{"formula": "Zr3Mg", "sg": "Pm-3m", "xc": "AM05", "remark": "doubtful", "average Fermi velocity [10⁵ m/s]": 2.063}
{"formula": "L12 SnNi3", "case": "under biaxial strain of +1% in the (001) plane", "xc": "HSEsol", "average Fermi velocity [10⁵ m/s]": 3.082}
{"formula": "GaMo2C", "sg": "P-6m2", "xc": "r2SCAN", "average Fermi velocity [10⁵ m/s]": 3.761}
{"formula": "bcc indium", "xc": "LDA", "remark": "doubtful", "average Fermi velocity [10⁵ m/s]": 15.71}
{"formula": "AuVHf2", "sg": "P4/mmm", "xc": "HSE06", "average Fermi velocity [10⁵ m/s]": 4.421}
{"formula": "Mo2RuNb", "sg": "F-43m", "xc": "mBEEF", "remark": "doubtful", "average Fermi velocity [10⁵ m/s]": 3.471}
{"formula": "Ca2SrSi", "sg": "P4/mmm", "xc": "LDA", "average Fermi velocity [10⁵ m/s]": 3.487}
{"formula": "NiZnN", "sg": "P4/mmm", "case": "at the lattice parameters of MgNiN", "xc": "PBEsol", "average Fermi velocity [10⁵ m/s]": 2.760, "polycrystalline shear modulus in the Voigt-Reuss-Hill approximation [GPa]": 30.02, "Young's modulus E in the Hill approximation [GPa]": 83.76, "C11 [GPa]": 150.6, "C12 [GPa]": 66.60, "C13 [GPa]": 98.69}